With r2SCAN+rVV10 shifted to the HSE06 gap, we obtain for Cs₃SnPS₇ in P1̄, no. 2 a refractive index at long wavelengths of 2.07, an electronic permittivity of 4.27, a refractive index at 589 nm of 2.15, a birefringence at long wavelengths of 0.170, a birefringence at 589 nm of 0.208 and a Abbe number of 16. Calculations on SrPdBi in P63/mmc with r2SCAN+rVV10 yield a quadrupole coupling size (Pd) of 59.7 MHz, a highest NQR line (Pd) of 17.9 MHz, a field gradient Vzz (Bi) of -20.6 ×10²¹ V/m², a field gradient's asymmetry (Bi) of 0.00, a quadrupole coupling size (Bi) of 211 MHz and a highest NQR line (Bi) of 35.1 MHz. Calculations on WPN in P3m1 with HSE06 hybrid DFT yield a formation energy of -0.43 eV/atom. With r2SCAN+rVV10 with HSE06 band edges, we obtain for Sm incorporated on the Cu sublattice in sulvanite-type Cu₃VTe₄ in P4̄3m, no. 215 a unpaired electrons outside 4f shells (charge +2) of 0.00, a unpaired electrons outside 4f shells (charge +1) of 1, a unpaired electrons outside 4f shells (charge 0) of 2 and a unpaired electrons outside 4f shells (charge -1) of 3.